formula & space group & case & functional & remark & Seebeck coefficient at 600 K (doping 1e+18 per cm³) [μV/K] & Seebeck coefficient at 600 K (doping 1e+19 per cm³) [μV/K] & Seebeck coefficient at 600 K (doping 1e+20 per cm³) [μV/K] & Seebeck coefficient at 600 K (doping 1e+21 per cm³) [μV/K] \\
\hline
Cs$_{2}$KYF$_{6}$ & Fm-3m, no. 225 & mobile holes (h⁺) & r2SCAN + spin-orbit coupling & The holes are so heavy that they may hop rather than move in bands, which the calculation assumes & 921 & 723 & 525 & 326 \\
Sr$_{8}$Cu$_{3}$In$_{4}$N$_{5}$ & Immm, no. 71 & electron transport & r2SCAN + spin-orbit coupling & The undoped crystal's own electrons and holes change the coefficient by 10 μV/K or more up to 10²¹ per cm³ at 300 K, up to 10²¹ at 600 K and up to 10²¹ at 900 K, and the second set's often at heavier doping and lower temperature too. Those values, of which some even have their sign reversed, hang on the overlap, and on giving electrons and holes the same relaxation time. r2SCAN can close a real gap & -2 & -2 & -4 & 14 \\